Calculated properties

Within r2SCAN, YCuSeS (P3m1) is found to have a magnetic moment per formula unit of 0.00 μB.

Within r2SCAN+rVV10, Ta$_3$As$_2$Se (P$\bar{6}$2m) is found to have a magnetic moment of 0.00 μB/formula unit.

Within r2SCAN, SrBiNbO5 (Pca21) is found to have a magnetic moment per formula unit of 0.00 μB.

Within r2SCAN+rVV10, Li$_6$La$_4$Se$_7$ (R$\bar{3}$m) is found to have a net moment per formula unit of 0.00 μB.

Within r2SCAN, RuNb2O6 (I4/mmm) (remark: the magnetic order is undecided) is found to have a total magnetic moment of 0.00 μB per formula unit.

Within r2SCAN, ZrTiAu4 (P4/mmm) is found to have a total magnetic moment of 0.34 μB per formula unit.

Ru$_2$Rh$_3$Ag$_3$ (Pmm2) was studied in PBEsol (remark: another spin order may be lower), where its total magnetic moment equals 0.69 μB/formula unit.

K$_4$MgNi$_3$F$_{12}$ (Im$\bar{3}$m) was studied in optB86b-vdW+U (remark: not the ground state), where its magnetic moment equals 6.0 μB per formula unit.

Within r2SCAN, Ti$_5$W$_3$In$_2$ (Cmmm) is found to have a magnetic moment of 0.00 μB per formula unit.

Hg$_2$B$_2$O$_5$ (P2$_1$/m) was studied in r2SCAN+rVV10, where its magnetic moment equals 0.00 μB/formula unit.

Within r2SCAN+rVV10, Sr$_3$As$_2$O$_3$Te$_3$ (R3m) is found to have a magnetic moment of 0.00 μB/formula unit.

Within r2SCAN+rVV10, indium bismuthide (P$\bar{6}$m2) is found to have a total magnetic moment per formula unit of 0.00 μB.

NiIrAu (P4/nmm) was studied in r2SCAN, where its magnetic moment per formula unit equals 0.00 μB.

Cs3VO3(O2) (Cm) was studied in r2SCAN, where its net magnetic moment equals 0.00 μB per formula unit.

BaLa$_2$ZnTe$_5$ (I4/mcm) was studied in r2SCAN, where its total spin moment equals 0.00 μB/formula unit.

Co$_3$InGe$_2$ (P6/mmm) was studied in r2SCAN, where its magnetic moment equals 0.00 μB per formula unit.

Zr$_5$Ti$_3$Co$_2$Ag$_6$ (I4mm) was studied in r2SCAN+rVV10 (remark: another spin order may be lower), where its net moment per formula unit equals 4.89 μB.

Within r2SCAN+U, PbFe$_2$O$_4$ (Pnma) is found to have a total magnetic moment of 0.00 μB per formula unit.

Within LDA, Sr2ScRuO6 (Fm-3m, No. 225) (remark: not the ground state) is found to have a magnetic moment per formula unit of 1.39 μB.

Within r2SCAN-L, Cd$_4$CoCu$_3$ (P4/mmm) (remark: another spin order may be lower) is found to have a magnetic moment per formula unit of 1.36 μB.

Ga$_2$(BO$_3$)F$_3$ (P2$_1$2$_1$2) was studied in r2SCAN, where its total magnetic moment per formula unit equals 0.00 μB.

VFe$_2$Ni$_3$ (P4/mmm) was studied in r2SCAN (remark: another spin order may be lower), where its net magnetic moment equals 6.93 μB per formula unit.

Within r2SCAN, MgRu2Sb (Fm-3m) is found to have a net moment per formula unit of 0.00 μB.

ScAl$_7$O$_{12}$ (Pc) was studied in r2SCAN, where its net magnetic moment equals 0.00 μB/formula unit.